DFT results

* ScIn2VO6 [R3], at 300 K: r2SCAN+U lattice thermal conductivity 6.3 W/(m K), isotopically pure lattice thermal conductivity 6.3 W/(m K), lattice thermal conductivity in 100 nm grains 4.2 W/(m K), lattice thermal diffusivity 2.3 mm²/s, isochoric heat capacity 2.76 MJ/(m³ K), heat capacity weighted anharmonic linewidth percent of frequency 2.7
* tetragonal Zn$_{2}$Pt$_{9}$Zr [P4/mmm]: r2SCAN elastic constant (C11) 320 GPa, elastic constant (C12) 190 GPa, elastic constant (C13) 197 GPa, elastic constant (C33) 316 GPa, elastic constant (C44) 110 GPa, elastic constant (C66) 105 GPa
* tetragonal Na$_{2}$BF$_{5}$ [I4$_{1}$/amd]: r2SCAN electron mass (in the ab plane) 0.64 m_e, electron mass (along c) 0.67 m_e
* amorphous Se$_{0.39}$S$_{0.35}$Ge$_{0.26}$: r2SCAN+rVV10 (remark: a learned potential made the glass) density 3.442 g/cm³, Young's modulus 14.092 GPa, mean coordination 2.517, mean bond length 2.297 Å, formation energy -0.179 eV/atom